First-principles data

Compound  Space group  System  Method  Remark  Result
Cu2MgSiSe0.417S3.583  Pmn21, no. 31  random substitutional alloy  r2SCAN  -  mixing energy 2.6 meV/atom; interaction parameter 0.056 eV per shared site; density 3.58 g/cm³; volume above Vegard's law -0.1 %
orthorhombic ZrFe2CP  Cmcm, no. 63  -  r2SCAN  -  largest spin moment within a sphere 1.71 μB; best other order less best altermagnet -44 meV per magnetic atom
orthorhombic LiCoPtS4  Imma, no. 74  -  r2SCAN  -  hole mass (along a) 2.6 m_e; hole mass (along b) 2.8 m_e; hole mass (along c) 3.9 m_e
orthorhombic SrB4O7  Pmn21, no. 31  -  r2SCAN  -  bulk modulus 160 GPa
AgIn2PSe2  I-4m2  -  r2SCAN+rVV10 and r2SCAN  -  largest shear thickness coupling k2 2.1 %; largest clamped film e31f 0.25 C/m²; largest harvesting figure 0.6 GPa
tetragonal HfPSe  P4/nmm, no. 129  -  r2SCAN  -  net magnetic moment 0.00 μB per atom
tetragonal Rb4InSbBr12  P4/mmm, no. 123  -  r2SCAN+rVV10 shifted to the HSE06 gap  -  theoretical onset above band gap 0.44 eV; onset of direct absorption at 10 per μm 1.97 eV; direct absorption at 589 nm 16 per μm; efficiency of an ideal solar cell 0.5 μm thick by direct absorption 20.0 %
tetragonal MgNi7Sb2  I4/mmm, no. 139  -  r2SCAN  -  field gradient Vzz (Mg) -0.29 ×10²¹ V/m²; field gradient's asymmetry (Mg) 0.00; quadrupole coupling size (Mg) 1.41 MHz; highest NQR line (Mg) 0.424 MHz; field gradient Vzz (Sb) -9.50 ×10²¹ V/m²; field gradient's asymmetry (Sb) 0.00
orthorhombic IrCuO4  Cmmm, no. 65  -  PBEsol  doubtful  shear modulus (Hill average) 52.32 GPa; Young's modulus (Hill average) 143.4 GPa; Poisson's ratio (Hill average) 0.370; longitudinal speed of sound in a polycrystal 5.422 km/s; transverse speed of sound in a polycrystal 2.461 km/s; elastic Debye temperature 380.3 K
triclinic Na3Cu3As2Se2S6  P1, no. 1  -  PBEsol  -  mean electron effective mass 0.22 electron masses
cubic Sc6SiGeC2  Fm-3m, no. 225  (001)-plane biaxial strain: +1.6%  PBEsol  without LO-TO splitting  highest zone-center phonon frequency 603 cm⁻¹
tetragonal BaCdGa3  I-4m2, no. 119  -  HSE06  -  theoretical band gap 0.00 eV
monoclinic Y2RuZn2  C2/m, no. 12  -  r2SCAN  -  colour CIELAB (L*) 79; colour CIELAB (a*) 2; colour CIELAB (b*) 1; colour CIELAB (C*) 2
BaRhAl  Pnma  -  r2SCAN  -  formation energy -0.51 eV per atom
tetragonal LiBO2  I-42d, no. 122  holes  HSE06 + SOC  -  Seebeck coefficient at 900 K (doping 1e+18 per cm³) 868 μV/K; Seebeck coefficient at 900 K (doping 1e+19 per cm³) 670 μV/K; Seebeck coefficient at 900 K (doping 1e+20 per cm³) 472 μV/K; Seebeck coefficient at 900 K (doping 1e+21 per cm³) 280 μV/K
cubic CdO  Pm-3m, no. 221  -  r2SCAN  -  unscreened plasma energy of free electrons 1.10 eV; lowest plasmon 8.12 eV; sunlight absorbed by an opaque piece 77 %; daylight through a 10 nm film 66 %; mean interband ε2 from 800 to 2500 nm 1.2
orthorhombic Sr4AgAuN  Cmcm, no. 63  -  r2SCAN  -  states at Fermi level with spin-orbit coupling 0.46 per eV per atom
tetragonal Ag3Hg2In3Te8  P-4, no. 81  -  Boltzmann equation in r2SCAN+rVV10  -  ratio of the best direction's lattice thermal conductivity to the worst's at 300 K by the Boltzmann equation in r2SCAN 1.24; lattice thermal conductivity in its worst direction at 300 K by the Boltzmann equation in r2SCAN 0.60 W/(m K); mean width of the phonons, as a share of their frequency, at 300 K by the Boltzmann equation in r2SCAN 5.53 %; mean lattice thermal conductivity in r2SCAN with dispersion forces at 300 K 0.69 W/(m K)
hexagonal CaPtGe (10-10)  P-62m, no. 189  18.2 Å thick  PBEsol  -  surface energy 1.09 J/m²
monoclinic SrSAt  C2/m, no. 12  -  r2SCAN+rVV10  -  quadrupole coupling size (S) 44.7 MHz; highest NQR line (S) 22.3 MHz; field gradient Vzz (At) -8.25 ×10²¹ V/m²; field gradient's asymmetry (At) 0.84
tetragonal Hf2IrCo2 (101)  P4/mbm, no. 127  9.1 Å thick  optB86b-vdW  -  theoretical band gap 0.00 eV
monoclinic Bi5Al2O12  C2/m, no. 12  -  r2SCAN  -  bulk modulus 131 GPa
monoclinic SrAlTaO5  C2/c, no. 15  -  r2SCAN  -  net magnetic moment 0.00 μB per atom
rhombohedral Cu2CoSn3S8  R-3m, no. 166  -  r2SCAN  -  field gradient Vzz (Cu) 0.65 ×10²¹ V/m²; field gradient's asymmetry (Cu) 0.00; quadrupole coupling size (Cu) 3.46 MHz; highest NQR line (Cu) 1.73 MHz; field gradient Vzz (Co) -0.67 ×10²¹ V/m²; field gradient's asymmetry (Co) 0.00
orthorhombic HfTi2N4  Pnma, no. 62  -  r2SCAN  -  shear modulus 99 GPa; Young's modulus 257 GPa
SrMoF6  R-3  -  GAM  doubtful: the average over energy may be far from the value at the Fermi level itself, and can even change the other way  density of states within about 0.4 eV of the Fermi level 0.517 states/eV per atom
rhombohedral Sr6Ni5O15 (11-20)  R32, no. 155  terminated by 3 Sr over 3 O, from the bulk band edges  r2SCAN+U  -  surface electron affinity 2.74 eV
Ca3Ga3Ge3O14  P321  -  r2SCAN  -  mean Bader basin volume (Ca) 12.4 Å³; mean Bader basin volume (Ga) 7.9 Å³; mean Bader basin volume (Ge) 7.5 Å³; mean Bader basin volume (O) 14.4 Å³
rhombohedral AgAsSe2  R-3m, no. 166  -  r2SCAN  -  bulk modulus 72 GPa
tetragonal Mg2SnTe4  I-42m, no. 121  -  PBEsol  -  elastic Debye temperature 143.7 K
tetragonal TiCo2Cu  P4/mmm, no. 123  -  r2SCAN  -  shear modulus 103 GPa; Young's modulus 261 GPa; Poisson ratio 0.27; density 8.17 g/cm³; hydrostatic bulk modulus 187 GPa; universal anisotropy index 1.0
monoclinic K2Na2CeO4  C2/m, no. 12  for T = 300 K  r2SCAN  -  lattice thermal conductivity 4.2 W/(m K); isotopically pure lattice thermal conductivity 4.2 W/(m K); lattice thermal conductivity in 100 nm grains 2.9 W/(m K); lattice thermal diffusivity 2.0 mm²/s; isochoric heat capacity 2.05 MJ/(m³ K); heat capacity weighted anharmonic linewidth percent of frequency 3.2